DFT results

GaGeHf4 [I422] by r²SCAN → avg. Bader vol. (Hf) 18.5 Å3, avg. Bader vol. (Ga) 20.4 Å3, avg. Bader vol. (Ge) 22.1 Å3
TiPdPtIn [F-43m] by r²SCAN → avg. Bader vol. (Ti) 10.0 Å3, avg. Bader vol. (Pd) 18.4 Å3, avg. Bader vol. (Pt) 22.2 Å3, avg. Bader vol. (In) 15.3 Å3
CaNiSn2 [Cmcm] by r²SCAN → avg. Bader vol. (Ca) 14.4 Å3, avg. Bader vol. (Ni) 17.3 Å3, avg. Bader vol. (Sn) 27.5 Å3
BCsNpS4 [P2_1/m] by r²SCAN → avg. Bader vol. (Cs) 37.8 Å3, avg. Bader vol. (Np) 19.0 Å3, avg. Bader vol. (B) 3.7 Å3, avg. Bader vol. (S) 27.8 Å3
La2Au4GaGe3 [P-4m2] by r²SCAN → avg. Bader vol. (La) 22.4 Å3, avg. Bader vol. (Au) 23.8 Å3, avg. Bader vol. (Ga) 15.9 Å3, avg. Bader vol. (Ge) 17.8 Å3
Cl6LiTl2Y [P2_1/c] by r2SCAN+rVV10 → avg. Bader vol. (Li) 3.6 Å3, avg. Bader vol. (Tl) 30.8 Å3, avg. Bader vol. (Y) 13.6 Å3, avg. Bader vol. (Cl) 30.4 Å3
Ba3BiN [P63/mmc] by r2SCAN+rVV10 → avg. Bader vol. (Ba) 29.6 Å3, avg. Bader vol. (Bi) 61.1 Å3, avg. Bader vol. (N) 17.7 Å3
LaRuSn2 [Cmcm] by r²SCAN → avg. Bader vol. (La) 24.1 Å3, avg. Bader vol. (Ru) 23.1 Å3, avg. Bader vol. (Sn) 26.5 Å3
BaAlSi2 [Pnma] by r²SCAN → avg. Bader vol. (Ba) 27.4 Å3, avg. Bader vol. (Al) 9.3 Å3, avg. Bader vol. (Si) 29.5 Å3
C16H16ClNO3 [P2_1] by r2SCAN+rVV10 → avg. Bader vol. (C) 9.8 Å3, avg. Bader vol. (H) 6.4 Å3, avg. Bader vol. (O) 13.2 Å3, avg. Bader vol. (N) 16.8 Å3, avg. Bader vol. (Cl) 31.1 Å3
AuInSnS3 [Cmcm] by r²SCAN → avg. Bader vol. (Au) 25.0 Å3, avg. Bader vol. (In) 15.3 Å3, avg. Bader vol. (Sn) 21.7 Å3, avg. Bader vol. (S) 25.7 Å3
GaGeMoO6 [P4_2nm] by r2SCAN+U → avg. Bader vol. (Ga) 6.9 Å3, avg. Bader vol. (Ge) 6.1 Å3, avg. Bader vol. (Mo) 9.3 Å3, avg. Bader vol. (O) 11.5 Å3
Al4Ir5Zn [P4/mmm] by r²SCAN → avg. Bader vol. (Ir) 21.6 Å3, avg. Bader vol. (Zn) 9.6 Å3, avg. Bader vol. (Al) 4.1 Å3
KRhSeS [R3m] by r²SCAN → avg. Bader vol. (K) 20.8 Å3, avg. Bader vol. (Rh) 15.4 Å3, avg. Bader vol. (Se) 26.2 Å3, avg. Bader vol. (S) 24.1 Å3
Br6CsNpTl [P-31c] by r2SCAN+U → avg. Bader vol. (Cs) 41.2 Å3, avg. Bader vol. (Tl) 35.2 Å3, avg. Bader vol. (Np) 19.7 Å3, avg. Bader vol. (Br) 42.1 Å3
AlC2CuV4 [P-6m2] by r²SCAN → avg. Bader vol. (V) 9.8 Å3, avg. Bader vol. (Cu) 16.2 Å3, avg. Bader vol. (Al) 16.7 Å3, avg. Bader vol. (C) 10.3 Å3